crystal & symmetry & theory & result \\
\hline
orthorhombic Sr$_{2}$AuF$_{6}$ & #64 & r²SCAN & cell volume 576.0 Å³; number of formula units Z 4 \\
cubic K$_{3}$NbSe$_{4}$ & #217 & PET-OMat-S (machine-learned potential) & volume of the conventional unit cell 541.3 Å³; number of atoms in the cell 16; volume per atom 33.83 Å³ \\
monoclinic HfSiN$_{2}$O & #9 & r²SCAN & volume of the unit cell 302.2 Å³; number of formula units Z 4 \\
hexagonal Mo$_{4}$SiC$_{2}$P & #187 & PBEsol & unit cell volume (Z = 1) 99.96 Å³ \\
Cd4MnFe4Al6S20 & I-42m & r²SCAN & volume of the unit cell (70 atoms) 1548 Å³; volume per atom 22.11 Å³ \\
monoclinic LaSb$_{3}$S$_{6}$ & #14 & HSEsol & unit cell volume (40 atoms) 969.2 Å³ \\
CaMgSi & Pnma & vdW-DF3-opt2 & volume of the conventional unit cell (Z = 4) 268.7 Å³ \\
tetragonal zinc phosphide & - & BEEF-vdW & cell volume (40 atoms) 768.8 Å³ \\
cubic In$_{3}$GaN$_{4}$ & #215 & LDA & unit-cell volume 112.1 Å³; number of formula units Z 1 \\
monoclinic K$_{2}$ThS$_{3}$ & #12 & r²SCAN+rVV10 & unit cell volume 686.2 Å³; number of formula units Z 4 \\
cubic Cd$_{3}$GaN & #221 & r²SCAN+SOC & unit cell volume (Z = 1) 95.87 Å³ \\
MgCdIn2 & I4/mmm & r²SCAN+rVV10 & unit cell volume (8 atoms) 182.3 Å³ \\